{"compound": "ordered Mo0.5W0.5C", "space_group": "P-6m2", "method": "BLYP", "unit cell volume (8 atoms) [Å³]": 87.23}
{"compound": "Na2Be5As4", "space_group": "Imm2", "method": "GGA-PBE", "unit cell volume [Å³]": 366.1, "number of formula units Z": 2}
{"compound": "CsK2CuO2", "space_group": "P42/m", "method": "r²SCAN", "unit cell volume (12 atoms) [Å³]": 279.7, "volume per atom [Å³]": 23.31}
{"compound": "Fr2MnI4Cl2", "space_group": "I4/mmm", "method": "HISS", "unit cell volume [Å³]": 730.4, "number of formula units Z": 2}
{"compound": "CdAsP", "space_group": "P4122", "method": "r2SCAN+rVV10", "unit cell volume [Å³]": 280.4, "number of formula units Z": 4}
{"compound": "La2NiTiO6", "space_group": "R-3", "method": "r2SCAN+U", "unit cell volume (hexagonal axes) [Å³]": 363.3, "number of atoms in the cell": 30}
{"compound": "tiemannite (HgSe)", "method": "r²SCAN", "unit cell volume (8 atoms) [Å³]": 237.6}
{"compound": "LaFeIrAsP", "space_group": "C222", "method": "GGA-PBEsol", "unit cell volume [Å³]": 346.3, "number of formula units Z": 4}
{"compound": "TiCrCSi", "space_group": "R3m", "method": "r²SCAN", "unit cell volume (hexagonal axes) [Å³]": 142.2, "number of formula units Z": 3, "volume per atom [Å³]": 11.85}
{"compound": "C15 NbCo2", "space_group": "Fd-3m", "method": "HSE12", "unit cell volume [Å³]": 294.6, "number of atoms in the cell": 24}
{"compound": "InGa2As3", "space_group": "Imm2", "method": "GFN1-xTB (tight binding)", "unit cell volume (12 atoms) [Å³]": 292.9, "volume per atom [Å³]": 24.40}
{"compound": "La4YMg", "space_group": "P4/mmm", "method": "r²SCAN", "unit cell volume [Å³]": 211.7, "number of atoms in the cell": 6}